elpasolite Cs2NaYBr6 (space group Fm-3m) was studied in LDA, where its unit-cell volume equals 1324 Å³ and its number of formula units Z equals 4. Within PET-MAD-S 1.6 (machine-learned potential), orthorhombic Ga$_2$TeS (space group Fmmm) is found to have a unit-cell volume of 820.5 Å³ and a number of formula units Z of 8. Within r2SCANh, monoclinic NdNOF$_4$ (space group P2$_1$/m) is found to have a volume of the conventional unit cell of 189.0 Å³, a number of atoms in the cell of 14 and a volume per atom of 13.50 Å³. Within MACE-MPA-0 (machine-learned potential), Sc4Cu3Ag3 (space group Amm2) is found to have a unit cell volume (20 atoms) of 358.9 Å³ and a volume per atom of 17.95 Å³. orthorhombic GaAu$_3$Ba$_2$ (space group Pmm2) was studied in HSE12, where its unit-cell volume (6 atoms) equals 171.6 Å³. Within WC, tetragonal ordered Na$_{0.5}$K$_{0.5}$Cl (space group P4/mmm) is found to have a volume of the unit cell of 107.1 Å³ and a number of atoms in the cell of 4. hexagonal AlHf$_4$C$_2$As (space group P$\bar{6}$m2) was studied in LDA, where its conventional cell volume (8 atoms) equals 124.6 Å³. tetragonal CoGe$_7$ (space group P4/mmm) was studied in r2SCAN, where its cell volume V (8 atoms) equals 142.2 Å³. Within GAM, tetragonal NiIrSi (space group P4$_2$/mmc) is found to have a volume of the conventional unit cell of 81.79 Å³ and a number of atoms in the cell of 6. tetragonal ordered CuSe$_{0.5}$Te$_{0.5}$ (space group I$\bar{4}$2d) was studied in PBEsol, where its volume of the conventional unit cell equals 350.5 Å³ and its number of atoms in the cell equals 16. Within LDA, tetragonal ZrS (space group P4/nmm) is found to have a unit cell volume (Z = 2) of 68.05 Å³. Within HSE06, orthorhombic InNiRhSc (space group Imm2) is found to have a conventional cell volume (8 atoms) of 126.8 Å³. Within r2SCAN, tetragonal FeTa$_4$P (space group P4/mcc) is found to have a unit cell volume (Z = 2) of 187.5 Å³. orthorhombic BaSi (space group Cmcm) was studied in SevenNet-0 (machine-learned potential), where its cell volume V (8 atoms) equals 254.0 Å³. Within PBE, orthorhombic Ga$_3$AsSb$_2$ (space group Imm2) is found to have a volume of the conventional unit cell (12 atoms) of 334.1 Å³. monoclinic TiZr$_2$GeO$_8$ (space group Cm) was studied in PBEsol, where its volume of the conventional unit cell (24 atoms) equals 314.2 Å³ and its volume per atom equals 13.09 Å³. monoclinic SnHfGe$_3$SiN$_8$ (space group Pm) was studied in AM05, where its cell volume (14 atoms) equals 187.7 Å³ and its volume per atom equals 13.41 Å³. monoclinic TlK$_2$RbI$_4$ (space group P2/m) was studied in vdW-DF-cx, where its unit cell volume (8 atoms) equals 360.8 Å³ and its volume per atom equals 45.11 Å³. Within r2SCAN, rhombohedral Al$_3$RuHf$_2$ (space group R$\bar{3}$m) is found to have a unit-cell volume (hexagonal axes, Z = 3) of 299.9 Å³. Within PBEsol, cubic GeTe (space group Fm$\bar{3}$m) is found to have a unit cell volume of 204.8 Å³ and a number of atoms in the cell of 8. rhombohedral Pd$_3$Li$_2$TeO$_8$ (space group R$\bar{3}$m) was studied in r2SCAN+rVV10, where its cell volume V (hexagonal axes) equals 495.0 Å³, its number of atoms in the cell equals 42 and its volume per atom equals 11.78 Å³. chalcopyrite SnZnN$_2$ was studied in PET-OMat-S (machine-learned potential), where its volume of the unit cell equals 223.1 Å³, its number of formula units Z equals 4 and its volume per atom equals 13.95 Å³. Within r2SCAN, monoclinic Cu$_3$GeTaNb$_2$O$_{11}$ (space group C2/c) is found to have a unit cell volume (72 atoms) of 802.8 Å³. triclinic Al$_2$Ga$_3$Zn (space group P$\bar{1}$) was studied in r2SCAN, where its cell volume V (6 atoms) equals 100.8 Å³. Within r2SCAN0, rhombohedral HfHgF$_6$ (space group R$\bar{3}$) is found to have a unit cell volume (hexagonal axes) of 441.1 Å³, a number of formula units Z of 3 and a volume per atom of 18.38 Å³. Within GFN1-xTB (tight binding), W2MoSnS8 (space group P-6m2) (remark: doubtful: it relaxed to a cell whose proportions differ from the given one's by over 8%) is found to have a unit-cell volume of 205.1 Å³ and a number of atoms in the cell of 12. Within PBEsol, tetragonal InLi$_2$Ce (space group P4/mmm) is found to have a unit cell volume (Z = 1) of 81.19 Å³. cubic ordered LiI$_{0.75}$Br$_{0.25}$ (space group Pm$\bar{3}$m) was studied in LDA, where its unit cell volume (8 atoms) equals 185.3 Å³. Within r2SCAN, CsGaGe₅AsTe (space group Amm2, orthorhombic) is found to have a volume of the conventional unit cell (Z = 2) of 494.3 Å³. Zn2GeTe4 (space group C2) was studied in PBEsol, where its cell volume (14 atoms) equals 403.7 Å³. Within r2SCAN+D3(BJ), Al4BiSb3 (space group I4mm) is found to have a volume of the conventional unit cell of 448.8 Å³ and a number of atoms in the cell of 16. SiGe3C (space group Imm2) was studied in SevenNet-l3i5 (machine-learned potential), where its cell volume equals 357.1 Å³ and its number of atoms in the cell equals 20.